Simulation summary

When In<sub>6</sub>Cd<sub>4</sub>O<sub>12</sub>Te (I-43m) is calculated with DFT-r2SCAN, the volume of the unit cell is 925.8 Å³ and the number of formula units Z is 2.

We ran DFT-PBEsol on NbZrSrLiO<sub>6</sub> (F-43m) and found that its unit cell volume is 525.3 Å³ and its number of atoms in the cell is 40.

We ran DFT-PBEsol on TaIrGe (F-43m) and found that its volume of the conventional unit cell is 211.9 Å³ and its number of atoms in the cell is 12.

We ran DFT-HSE06 on intermetallic Pt<sub>3</sub>Al (P-6m2) and found that its unit cell volume is 59.52 Å³, its number of formula units Z is 1 and its volume per atom is 14.88 Å³.

When yttrium carbide (YC<sub>8</sub>) (P6/mmm) is calculated with DFT-r2SCAN, the unit cell volume (Z = 1) is 93.19 Å³.

We ran DFT-r2SCAN on potassium lithium mercury fluoride (K<sub>3</sub>Li<sub>2</sub>HgF<sub>9</sub>) (P-3m1) and found that its volume of the unit cell is 209.1 Å³ and its number of formula units Z is 1.

When MoF3 (Pnma) is calculated with DFT-r2SCAN, the cell volume is 449.9 Å³, the number of atoms in the cell is 32 and the volume per atom is 14.06 Å³.

We ran DFT-r2SCAN on orthorhombic MnP (Pnma) and found that its cell volume (8 atoms) is 98.72 Å³.

When intermetallic Co<sub>6</sub>Ni<sub>5</sub>Rh (Cmmm) is calculated with DFT-r2SCAN, the unit cell volume (Z = 2) is 263.8 Å³.

When cubic SnSrO<sub>3</sub> (Pm-3m) is calculated with SevenNet-l3i5 (machine-learned potential), the unit cell volume (5 atoms) is 69.50 Å³.

We ran DFT-r2SCAN on ZrS2 (Pa-3) and found that its cell volume V is 254.6 Å³ and its number of atoms in the cell is 12.

We ran DFT-HSE06 on calcium copper beryllium oxide (Ca<sub>3</sub>Cu<sub>12</sub>BeO<sub>16</sub>) (Fmm2) and found that its unit cell volume is 1354 Å³ and its number of formula units Z is 4.